{"compound": "La4AsPTe2", "space_group": "Pmm2", "method": "PBEsol", "volume of the conventional unit cell [Å³]": 240.8, "number of atoms in the cell": 8}
{"compound": "LiCl3 (lithium chloride)", "space_group": "Pnma", "method": "r2SCAN", "volume of the conventional unit cell [Å³]": 416.8, "number of formula units Z": 4}
{"compound": "KTlI2 (potassium thallium iodide)", "space_group": "R3m", "method": "PBEsol", "volume of the conventional unit cell (hexagonal axes, 12 atoms) [Å³]": 507.6, "volume per atom [Å³]": 42.30}
{"compound": "Li2Co2GeS5", "space_group": "C2", "method": "PBEsol", "volume of the conventional unit cell [Å³]": 363.6, "number of atoms in the cell": 20, "volume per atom [Å³]": 18.18}